Calculated properties

Compound, Symmetry, Case, Theory, Remark, Result
AlGaHf, P4/nmm, -, r2SCAN+SOC, -, density of states within about 0.2 eV of the Fermi level 0.350 states/eV per atom
Al2CoCu3Hf2, P3m1, -, r2SCAN, -, calculated band gap with spin-orbit coupling 0.00 eV
Ag2S2SeTe, Cc, -, r2SCAN+rVV10, -, elastic constant (C44) 10.9 GPa; elastic constant (C55) 9.5 GPa; elastic constant (C66) 15.0 GPa; elastic constant (C15) 2.4 GPa; elastic constant (C25) 9.4 GPa; elastic constant (C35) 9.9 GPa
Ca3Hf4O12Sr, Pm, "strontium vacancy (VSr), in the growth regime where the defect forms most readily", r2SCAN with HSE06 band edges, further charges may be stable, formation energy with Fermi level at valence band top (charge +4) 1.65 eV; formation energy with Fermi level at valence band top (charge +3) 1.24 eV; formation energy with Fermi level at valence band top (charge +2) 1.87 eV; formation energy with Fermi level at valence band top (charge +1) 2.96 eV; formation energy with Fermi level at valence band top (charge 0) 4.25 eV; formation energy with Fermi level at valence band top (charge -1) 4.73 eV